Simulation summary

Compound; Symmetry; System; Functional; Remark; Substitution energy [eV]
tetragonal Ti2Rh; I4/mmm, #139; Fe_Ti, sublattice concentration 1/18; BLYP; doubtful: it includes the strain energy of another functional's geometry; 1.10
CuAu-ordered CuInS2; P-4m2, #115; Ge_S, sublattice concentration 1/16; PBEsol; -; 2.33
tetragonal LaTi2Rh2; I4/mmm, #139; Lu_La, sublattice concentration 1/5; r²SCAN; -; 0.02
orthorhombic NbVO5; Pnma, #62; Ir_Nb, sublattice concentration 1/4; r²SCAN; -; 8.28